Computed values

We ran PET-OMAD-S (machine-learned potential) on Mg2Be2SSe3 [P3m1] and found that its polycrystalline shear modulus in the Voigt-Reuss-Hill approximation is 21.25 GPa, its isotropic Young's modulus in the Voigt–Reuss–Hill (VRH) scheme is 57.03 GPa, its C11 is 94.05 GPa, its C12 is 40.93 GPa, its C13 is 35.65 GPa and its C33 is 134.4 GPa.
When ZnCO3 [Pnma] (at 300 K) is calculated with r²SCAN, the a-axis lattice thermal conductivity of a single 100 nm grain is 2.6 W/m·K, the intragrain lattice thermal conductivity along b for a grain size of 100 nm is 2.6 W/m·K and the c-axis lattice thermal conductivity of a single 100 nm grain is 2.6 W/m·K.
We ran TASK on In2GaP2Bi [Cm] and found that its density of states N(E) averaged over approximately EF ± 0.2 eV is 0.014 states/eV per atom.
When NbTeSe4 [C2/c] is calculated with rev-vdW-DF2, the density of states N(E) averaged over approximately EF ± 0.4 eV is 0.527 states/eV per atom and the highest zone-center phonon frequency of the computed cell is 258.4 cm-1.
When MgAg in contact with AlN(10-10) is calculated with r2SCAN with HSE06 band edges (remark: this method failed its lab check), the n-type Schottky barrier height is 2.74 eV and the p-type Schottky barrier height is 2.87 eV.
We ran r²SCAN on HfZrGeC [P-6m2] and found that its Hf 5d orbital occupancy per atom is 2.9, its Zr 4d orbital occupancy per atom is 3.0, its normalized first moment of the occupied Zr 4d projected density of states about EF is -2.84 eV, its Ge 4s orbital occupancy per atom is 1.4, its normalized first moment of the occupied Ge 4s projected density of states about EF is -8.72 eV and its Ge 4p orbital occupancy per atom is 2.8.
When Sr3Ag2In9 [Immm] is calculated with r²SCAN (remark: metallic, and in good metals electrons carry most of the heat), the Pugh's ductility index (B/G) is 1.70, the P-wave velocity VP is 3.49 km s⁻¹, the transverse elastic wave velocity vt is 2.00 km s⁻¹, the average acoustic velocity is 2.23 km s⁻¹, the Debye temp. is 222 K and the κL,min is 0.47 W/m·K.
We ran r²SCAN on AgAu4ZnAl2 [R-3m] and found that its single-crystal elastic constant C11 is 186 GPa, its single-crystal elastic constant C12 is 121 GPa, its single-crystal elastic constant C13 is 103 GPa, its single-crystal elastic constant C33 is 186 GPa, its single-crystal elastic constant C44 is 18.2 GPa and its single-crystal elastic constant C14 is -19.3 GPa.
We ran r2SCAN+rVV10 on C9H14CuF3O3S [P-1] and found that its E above hull is 240 meV atom⁻¹, its cohesive energy is 4.38 eV per atom and its mass density is 1.85 g cm⁻³.
We ran r²SCAN on LaRh3Pt2 [P6/mmm] and found that its modulus of elasticity in shear is 81.2 GPa, its elastic modulus (E) is 213 GPa, its Poisson ratio (ν) is 0.31, its mass density is 13 g cm⁻³, its bulk modulus is 188 GPa and its A^U is 0.23.
We ran HISS on Co2Pd2GeSi [P4mm] and found that its density of states N(E) averaged over approximately EF ± 0.2 eV is 0.320 states/eV per atom, its electron spin polarization in an energy window around EF is 7.49 % and its highest spin magnetic moment among all atomic sites is 2.273 Bohr magnetons.
When LiMgB3C3 [P6_322] (temperature: 300) is calculated with r²SCAN, the r2SCAN BTE lattice thermal conductivity along c at 300 K is 11.29 W/m·K and the lattice thermal conductivity enhancement on isotopic purification at 300 K (r2SCAN) is 12.1 %.
We ran r2SCAN with HSE06 band edges on Cd incorporated on the Ag sublattice (Cd_Ag) in silver(I) sulfite [P2_1/c] (site 4e at 0.37 0.11 0.56) and found that its zero-phonon line energy E_ZPL for capture of a hole by the defect with charge 0 is 2.31 eV, its Franck–Condon relaxation energy on hole trapping by the 0 charge state is 0.75 eV, its average phonon energy for hole capture in charge state 0 is 31 meV, its lower bound to the Huang-Rhys S factor for hole capture at a centre in charge state 0 is 24.4, its classical barrier for nonradiative hole capture in charge state 0 is 0.81 eV and its emission peak energy for radiative hole capture in charge state 0 is 1.56 eV.
We ran r²SCAN on DyZnGa [P6_3/mmc] and found that its wavelength of the dip in reflectivity is 440 nm and its reflectance at the dip minimum is 37 %.
We ran r2SCAN+U on MnVO4 [Imma] and found that its E_f is -2.20 eV per atom.
We ran r²SCAN on RbPbNb3MoO12 [Cm] and found that its calculated smallest direct gap is 2.15 eV.